According to r²SCAN, Ti5As3 in Pnma has a unit cell volume of 511.0 Å³ and a number of formula units Z of 4.